Sr3LaC2N4F5 (Cm); r2SCAN; cell volume V (30 atoms): 431.1 Å³
Fe8Ge3O16 (Cm); r2SCAN+U; cell volume V (54 atoms): 583.2 Å³
GdCr2GaGe (I4mm); r2SCAN; cell volume V (Z = 2): 186.2 Å³
Hf3O (R-3c); BEEF-vdW; cell volume V (hexagonal axes, Z = 6): 416.6 Å³
CuAlSiAs2S (C2221); r2SCANh; cell volume V (Z = 4): 482.6 Å³
Na2Tl12TiNb6O24 (C2/m); HSE06; cell volume V (90 atoms): 1955 Å³
Ni2SrGe2 (I4/mmm); r2SCAN+rVV10; cell volume V: 175.4 Å³; number of formula units Z: 2
SbS (P63/mmc); r2SCAN; cell volume V: 90.28 Å³; number of formula units Z: 2